crystal  space group  theory  density of states at the Fermi level [per eV per atom]
SrZnGe3  I4mm  DFT (r2SCAN)  0.31
In6 La1 Y1  P4/mmm  DFT (r2SCAN)  0.51
Ni1 Sc1 Ti1  Pnma  DFT (r2SCAN)  0.63
In1 Si1 Sr4  C2/c  DFT (r2SCAN)  0.33
Ru1 Y2  I4/mmm  r2SCAN+rVV10  0.39
Cu4 La1 Y1  Immm  DFT (r2SCAN)  0.54
Hf2 In1  I4/mmm  DFT (r2SCAN)  0.90
SrZn2Al4  Cmmm  DFT (r2SCAN)  0.29
Fe2 Pd5 Pt5  C2/m  DFT (r2SCAN)  0.70
Ni3 Sn2 Zr2  R3m  DFT (r2SCAN)  0.42
Ca1 Ga2 Pt4  P4_2/mnm  DFT (r2SCAN)  0.37
K3MnCr2Se6  C2/m  DFT (r2SCAN)  0.29